Computed values

Rb3PaO4 [P2/c] | r²SCAN | calculated E_gap: 3.60 eV
tsumoite (bismuth monotelluride) | r²SCAN+rVV10 | ⟨ωph⟩: 80 1/cm | Debye characteristic temperature from the first moment of the phonon spectrum: 153 K | max. phononic bandgap width: 0 1/cm | E_ZPE: 14.9 meV atom⁻¹ | specific heat cv at 298 K: 0.146 J g⁻¹ K⁻¹
P2TeS2 [C2/m] | r²SCAN+rVV10 | magnetic moment: 0.00 μB/atom
PdSnF6 [P-31c] | r²SCAN | Néel point: 9.9 K | magnetic ordering temperature in the mean-field approximation: 16 K | paramagnetic Curie–Weiss temperature: -25 K | energy width of the spin-wave spectrum: 5.3 meV | maximum magnon velocity: 4.0 km s⁻¹ | minimum magnon velocity v_min: 0.94 km s⁻¹
Zr4Pt2NiPd [P1], P1 order with 67% unlike pairs | PBEsol | volume per atom: 18.0 Å3/atom
KY2FeO6 [R-3] | r²SCAN | frequency of the lowest Γ-point optical mode (negative values denote imaginary frequencies): 103.5 1/cm
SrCu2O2 [I41/amd], niobium dopant on a strontium site, 1 out of 6 | optB86b-vdW+U | calculated HOMO-LUMO energy gap ΔEHL: 0.000 eV
Sr3Ag4Sn4 [Immm] | r²SCAN | bulk modulus: 51 GPa
SrCu2GeS4 [P3221], fluorine dopant on a sulfur site, 6c site (0.04, 0.53, 0.95), most favorable growth conditions for this defect | r²SCAN with HSE06 band edges | defect formation energy of the +1 charge state for EF at the valence band edge: 0.90 eV | defect formation energy of the 0 charge state for EF at the valence band edge: 2.47 eV | defect formation energy of the -1 charge state for EF at the valence band edge: 3.02 eV
Mg2Cu3Ge [P63/mmc], (10-10) surface | r²SCAN | vacuum work function: 4.68 eV
Hf2Co3Si4 [Pbcn], (001) surface, outermost layer Si, subsurface Co | r²SCAN | vacuum work function: 4.91 eV
C15 LaRh2 [Fd-3m] | r²SCAN | TCR at 300 K: 0.35 % per K | volume resistivity at 77 K: 5.3 μΩ·cm | 8 nm wire resistivity at 300 K along the best of three axes: 53 μΩ·cm | 300 K current-weighted mean free path of conduction electrons: 6.8 nm | τ_Drude (300 K): 13 fs | Wiedemann–Franz estimate of κe at T = 300 K: 26 W/mK
AgAu3In [P-1] | PBEsol | ρ_calc: 14.40 g/cm³ | mean NN distance: 2.775 Å | unit-cell parameter a: 5.262 Å | b: 5.464 Å | lattice parameter c: 7.288 Å | average first-shell bond length around the Au site: 2.931 Å
BaCe2AgS5 [I4/mcm] | r²SCAN | μ0M: 0.054 T
C20H8NiS12 [P-1] | HSE06 | calculated E_gap: 0.12 eV
amorphous Ge19Se49S32 | r²SCAN+rVV10 (remark: a learned potential made the glass) | optical dielectric constant: 5.63 | static relative permittivity: 6.94